First-principles data

trigonal Se in P3121 | MACE-MPA-0+D3(BJ) (machine-learned potential) | volume of the conventional unit cell: 86.15 Å³ | number of atoms in the cell: 3
Pt1 Ta5 W4 in P4/mmm | r2SCAN meta-GGA | volume of the conventional unit cell: 168.2 Å³ | number of atoms in the cell: 10
Be2 Ge1 P4 Sn1 in P222₁ | r2SCAN meta-GGA | volume of the conventional unit cell: 299.0 Å³ | number of formula units Z: 2 | volume per atom: 18.69 Å³
H2 Mg1 O4 Sn1 in Pm | r2SCAN+rVV10 | volume of the conventional unit cell (Z = 1): 79.04 Å³ | volume per atom: 9.880 Å³
Al1 N3 Sc2 in Immm | DFT (PBEsol) | volume of the conventional unit cell: 123.4 Å³ | number of formula units Z: 2 | volume per atom: 10.29 Å³
Cd2 S2 Te3 Zn3 in R3m | MACE-MPA-0 (machine-learned potential) | volume of the conventional unit cell (hexagonal axes): 857.7 Å³ | number of formula units Z: 3 | volume per atom: 28.59 Å³
Bi2 Hf3 V1 Zr3 in P6̄2m | r2SCAN+SOC | volume of the conventional unit cell (Z = 1): 200.9 Å³
Au1 Ba1 Cd1 Mg2 in I4mm | HSE06 hybrid DFT | volume of the conventional unit cell: 277.8 Å³ | number of atoms in the cell: 10
F7 Nb1 Sc1 in Imma | r2SCAN+rVV10 | volume of the conventional unit cell (Z = 4): 578.5 Å³
BaAgIn2 in R3m | r2SCAN+SOC | volume of the conventional unit cell (hexagonal axes, Z = 3): 373.5 Å³
CaSn3F12 in P21 | r2SCAN meta-GGA | volume of the conventional unit cell: 540.8 Å³ | number of atoms in the cell: 32
Ag1 In1 in Pm3̄m | DFT (PBEsol) | volume of the conventional unit cell (Z = 1): 40.07 Å³ | volume per atom: 20.03 Å³